First-principles data

* silver manganese selenide (AgMn<sub>2</sub>Se<sub>4</sub>) (space group Fd-3m, no. 227): r²SCAN magnetic moment 7.0 μB per formula unit
* titanium gallium oxide (Ti<sub>5</sub>Ga<sub>3</sub>O) (space group P6<sub>3</sub>/mcm, no. 193): r²SCAN (remark: the magnetic order is undecided) net magnetic moment per f.u. 0.00 Bohr magnetons
* Mg-Co-Ni-Zn compound Mg<sub>4</sub>Co<sub>2</sub>NiZn (space group R-3m, no. 166): mBEEF (remark: another spin order may be lower) magnetic moment 3.01 μB per formula unit
* Bi(BF<sub>4</sub>)F<sub>2</sub> (space group P1, no. 1): r²SCAN+rVV10 magnetic moment per formula unit 0.00 μB
* rubidium mercury iodide (RbHgI<sub>3</sub>) (space group P2<sub>1</sub>/c, no. 14): r²SCAN+rVV10 total spin moment 0.00 μB per formula unit
* CuPdPtS3 (space group Imm2): r²SCAN net magnetic moment 0.00 μB per formula unit
* nickel cobalt iron oxide (NiCoFeO<sub>4</sub>) (space group P4<sub>1</sub>22, no. 91): r²SCAN+U net magnetic moment 3.00 μB per formula unit
* SiAsBr (space group P21/m): rev-vdW-DF2 magnetic moment 0.00 μB per formula unit